| Crystal | Symmetry | Method | Cell volume (6 atoms) [Å³] |
|---|---|---|---|
| CsSrP | P4/nmm | r2SCAN | 235.1 |